Calculated properties

crystal, space group, functional, result
La4BiSbS2, P2/m, r2SCAN+rVV10, d_NN(La–S) 3.01 Å; d_NN(La–Sb) 3.20 Å; d_NN(La–Bi) 3.22 Å
defect chalcopyrite HgGa2Se4, I-4, r2SCAN+rVV10, d_NN(Ga–Se) 2.41 Å; d_NN(Hg–Se) 2.66 Å